DFT results

Compound & Space group & Method & Remark & Result \\
\hline
SrS3 & P-421m & r²SCAN & - & cell volume V (Z = 2) 180.6 Å³ \\
Hf2TeSO10 & Pmc21 & GGA-PBE & - & unit-cell volume (Z = 2) 496.1 Å³ \\
Ga3K2Te4 & C2/m & r²SCAN & - & volume of the unit cell (36 atoms) 1240 Å³ \\
Al2Ir3Ta & P63/mmc & r²SCAN & - & unit cell volume 179.2 Å³; number of atoms in the cell 12 \\
Sn8Ca3Ba & R32 & HSE & - & unit cell volume (hexagonal axes, 36 atoms) 1205 Å³; volume per atom 33.48 Å³ \\
In4AsP3 & Amm2 & r2SCAN+rVV10 & - & unit cell volume (16 atoms) 417.9 Å³ \\
MgSiSb2 & Cm & r²SCAN & - & volume of the unit cell (Z = 4) 484.5 Å³; volume per atom 30.28 Å³ \\
HgCd4S3Te2 & Cm & Stillinger-Weber (force field) & - & unit cell volume 563.0 Å³; number of formula units Z 2; volume per atom 28.15 Å³ \\
Ag2S3 & Fdd2 & r²SCAN & - & unit-cell volume 944.0 Å³; number of atoms in the cell 40 \\
TiCa2SiO6 & P4/mmm & rigid-ion Morse (force field) & - & unit cell volume 105.4 Å³; number of formula units Z 1; volume per atom 10.54 Å³ \\
Mg2C & P-3m1 & HSE & - & unit-cell volume (Z = 2) 89.00 Å³; volume per atom 14.83 Å³ \\
NiCo6Fe2Si3 & I4/mmm & GGA-PBEsol & - & volume of the conventional unit cell 253.0 Å³; number of atoms in the cell 24 \\
Al3Mo2 & C2/m & SevenNet-l3i5 (machine-learned potential) & doubtful: it relaxed to a cell whose proportions differ from the given one's by over 8% & volume of the conventional unit cell 155.9 Å³; number of atoms in the cell 10; volume per atom 15.59 Å³ \\
VBaSe2H & P4/mmm & GGA-PBEsol & not the ground state & unit cell volume 101.4 Å³; number of formula units Z 1 \\
MnFe & Pm-3m & rev-vdW-DF2 & - & volume of the conventional unit cell 21.65 Å³; number of formula units Z 1 \\
Be2GeSiAs4 & I-4 & HSE & - & unit cell volume 307.7 Å³; number of atoms in the cell 16 \\
CuNaAs & P63/mmc & WC & - & unit cell volume 120.7 Å³; number of atoms in the cell 6 \\
FeB-type TiSi & Pnma & r²SCAN & - & unit cell volume 118.1 Å³; number of atoms in the cell 8 \\
InPu3N & Pm-3m & r²SCAN & - & volume of the unit cell 116.1 Å³; number of formula units Z 1; volume per atom 23.22 Å³ \\
Mg4CuO5 & I4/m & r2SCAN+rVV10 & - & unit-cell volume (20 atoms) 185.8 Å³ \\
defect chalcopyrite Al2ZnTe4 & - & GGA-PBEsol & - & volume of the unit cell 419.4 Å³; number of formula units Z 2 \\
Ge3Si6C & R3m & r2SCAN+SOC & - & volume of the unit cell (hexagonal axes, 30 atoms) 566.6 Å³ \\
NbSCl & R3m & vdW-DF-cx & - & cell volume V (hexagonal axes) 171.3 Å³; number of formula units Z 3 \\
vacancy-ordered double perovskite HfCs2Br6 & Fm-3m & PET-OMat-S (machine-learned potential) & - & unit cell volume (Z = 4) 1418 Å³; volume per atom 39.39 Å³ \\
In2PN & P3m1 & PET-MAD-S 1.6 (machine-learned potential) & - & unit cell volume 242.5 Å³; number of formula units Z 3 \\
NaSn3 & Pm-3m & r²SCAN & - & unit cell volume (Z = 1) 104.6 Å³ \\
Ru2MnTa & Fm-3m & r²SCAN & - & cell volume V (16 atoms) 236.0 Å³; volume per atom 14.75 Å³ \\
Sc6MgZnN2 & R32 & GGA-PBEsol & - & unit cell volume (hexagonal axes) 513.5 Å³; number of formula units Z 3 \\
RbKS5 & Cm & vdW-DF-C09 & - & volume of the conventional unit cell (Z = 2) 385.7 Å³ \\
Cs3Re4O16P3 & P-43m & r²SCAN & - & volume of the conventional unit cell (26 atoms) 455.3 Å³ \\
ScAuGeO5 & Pmma & r²SCAN & - & cell volume 234.7 Å³; number of formula units Z 2 \\
SnSi7 & R3m & PET-OMat-S (machine-learned potential) & - & volume of the unit cell (hexagonal axes) 530.1 Å³; number of atoms in the cell 24 \\